Simulation summary

When Hf2Zn2C [R-3m] is calculated with DFT (r2SCAN), the modulus of rigidity is 60.4 GPa, the Young's modulus E is 153 GPa, the ν is 0.27, the theoretical density is 10.3 g/cm³, the bulk modulus (K) is 107 GPa and the universal anisotropy is 1.0.